Computed values

Co₃Nb (No. 186) / HSE06 / unit cell volume: 316.6 Å³ / number of atoms in the cell: 24
AlNi (No. 59) / PBEsol / unit-cell volume: 142.6 Å³ / number of formula units Z: 6
Hf₂Li₄SSe₅ (No. 6) / PBEsol / unit cell volume: 234.9 Å³ / number of formula units Z: 1 / volume per atom: 19.58 Å³
Be4Te3O (P-43m) / r²SCANh / conventional cell volume: 141.2 Å³ / number of formula units Z: 1